First-principles data

BaSrP2F10 in No. 44, at the lattice parameters of BaSrB2F10 by GGA-PBEsol => electron effective mass 1.51 electron masses